crystal, space group, functional, remark, result
CrFeIr2, P4/mmm, r2SCAN, -, interband ε2 (0.5 eV) 45; interband ε2 (0.75 eV) 40; interband ε2 (1 eV) 43; interband ε2 (1.25 eV) 43; interband ε2 (1.5 eV) 52; interband ε2 (2 eV) 46
IrK2Nd2O7, R-3c, r²SCAN shifted to the HSE06 gap, 4f levels left out, calculated onset above band gap 0.10 eV; onset of direct absorption at 10 per μm 2.26 eV; direct absorption at 589 nm 0.31 per μm; efficiency of an ideal solar cell 0.5 μm thick by direct absorption 19.1 %
Rb2Te5, C2/m, r²SCAN+rVV10, -, mean phonon frequency (Rb) 67 cm-1; mean phonon frequency (Te) 84 cm-1
CaP2Sr2, Cmc21, r²SCAN+rVV10 and r²SCAN, -, largest longitudinal e 0.31 C/m²; largest longitudinal d 5.2 pC/N; largest shear d 8.8 pC/N; size of hydrostatic d 1.5 pC/N; largest longitudinal g 39.2 mV m/N; largest thickness coupling k2 0.9 %